Calculated properties

Compound	Symmetry	System	Theory	Remark	Result
Au2SbS2	C2/m, #12	electron transport	r2SCAN + spin-orbit coupling	The undoped crystal's own electrons and holes change the coefficient by 10 μV/K or more up to 10¹⁹ per cm³ at 900 K, and the second set's often at heavier doping and lower temperature too. Those values hang on the gap, and on giving electrons and holes the same relaxation time. r2SCAN usually makes a gap too narrow. HSE06 gives these bands a gap of 1.18 eV	highest power factor over relaxation time (300 K) 9.9 ×10¹⁰ W/(m K² s); highest power factor over relaxation time (600 K) 19 ×10¹⁰ W/(m K² s); highest power factor over relaxation time (900 K) 29 ×10¹⁰ W/(m K² s)
CaLa2Te4	I-42d	holes	HSE06 + spin-orbit coupling	-	highest power factor over relaxation time (300 K) 5.2 ×10¹⁰ W/(m K² s); highest power factor over relaxation time (600 K) 17 ×10¹⁰ W/(m K² s); highest power factor over relaxation time (900 K) 26 ×10¹⁰ W/(m K² s)
SrCaZnSbP	Cmc2_1, #36	electron transport	r2SCAN + spin-orbit coupling	The undoped crystal's own electrons and holes change the coefficient by 10 μV/K or more up to 10¹⁹ per cm³ at 600 K and up to 10¹⁹ at 900 K, and the second set's often at heavier doping and lower temperature too. Those values, of which some even have their sign reversed, hang on the gap, and on giving electrons and holes the same relaxation time. r2SCAN usually makes a gap too narrow. HSE06 gives these bands a gap of 0.61 eV	highest power factor over relaxation time (300 K) 6.3 ×10¹⁰ W/(m K² s); highest power factor over relaxation time (600 K) 13 ×10¹⁰ W/(m K² s); highest power factor over relaxation time (900 K) 19 ×10¹⁰ W/(m K² s)
SbAsTe3	C2/m	holes	HSE06 + spin-orbit coupling	-	highest power factor over relaxation time (with a coefficient of at least 100 microvolt per K, 300 K) 6.6 ×10¹⁰ W/(m K² s); highest power factor over relaxation time (with a coefficient of at least 100 microvolt per K, 600 K) 33 ×10¹⁰ W/(m K² s)
gamma′-GaSe	-	electron transport	HSE06 + spin-orbit coupling	-	highest power factor over relaxation time (with a coefficient of at least 100 microvolt per K, 300 K) 1.9 ×10¹⁰ W/(m K² s)
AgCoS2	R-3m, #166	positive charge carriers (holes)	r2SCAN + spin-orbit coupling	The undoped crystal's own electrons and holes change the coefficient by 10 μV/K or more up to 10¹⁹ per cm³ at 600 K and up to 10²⁰ at 900 K, and the second set's often at heavier doping and lower temperature too. Those values, of which some even have their sign reversed, hang on the gap, and on giving electrons and holes the same relaxation time. r2SCAN usually makes a gap too narrow. HSE06 gives these bands a gap of 1.23 eV	highest power factor over relaxation time (300 K) 11 ×10¹⁰ W/(m K² s); highest power factor over relaxation time (600 K) 27 ×10¹⁰ W/(m K² s); highest power factor over relaxation time (900 K) 43 ×10¹⁰ W/(m K² s)
ZnGeAsP	Cc, #9	positive charge carriers (holes)	r2SCAN + spin-orbit coupling	-	highest power factor over relaxation time (300 K) 11 ×10¹⁰ W/(m K² s); highest power factor over relaxation time (600 K) 36 ×10¹⁰ W/(m K² s); highest power factor over relaxation time (900 K) 68 ×10¹⁰ W/(m K² s)
2H-AgAlO2	-	positive charge carriers (holes)	HSE06 + spin-orbit coupling	-	highest power factor over relaxation time (300 K) 58 ×10¹⁰ W/(m K² s); highest power factor over relaxation time (600 K) 94 ×10¹⁰ W/(m K² s); highest power factor over relaxation time (900 K) 120 ×10¹⁰ W/(m K² s)
RbSc(SeO3)2	P6_3mc, #186	electron transport	r2SCAN + spin-orbit coupling	-	highest power factor over relaxation time (300 K) 30 ×10¹⁰ W/(m K² s); highest power factor over relaxation time (600 K) 39 ×10¹⁰ W/(m K² s); highest power factor over relaxation time (900 K) 38 ×10¹⁰ W/(m K² s)
Sr2B2O5	P2_1/c, #14	electron transport	HSE06 + spin-orbit coupling	-	highest power factor over relaxation time (300 K) 3.0 ×10¹⁰ W/(m K² s); highest power factor over relaxation time (600 K) 8.3 ×10¹⁰ W/(m K² s); highest power factor over relaxation time (900 K) 15 ×10¹⁰ W/(m K² s)
ordered CdSe0.5S0.5	P-4m2, #115	positive charge carriers (holes)	HSE06 + spin-orbit coupling	-	highest power factor over relaxation time (300 K) 8.8 ×10¹⁰ W/(m K² s); highest power factor over relaxation time (600 K) 33 ×10¹⁰ W/(m K² s); highest power factor over relaxation time (900 K) 63 ×10¹⁰ W/(m K² s)
Zn(NO3)2·2H2O	P21/c	holes	r2SCAN + spin-orbit coupling	-	highest power factor over relaxation time (300 K) 6.9 ×10¹⁰ W/(m K² s); highest power factor over relaxation time (600 K) 10 ×10¹⁰ W/(m K² s); highest power factor over relaxation time (900 K) 11 ×10¹⁰ W/(m K² s)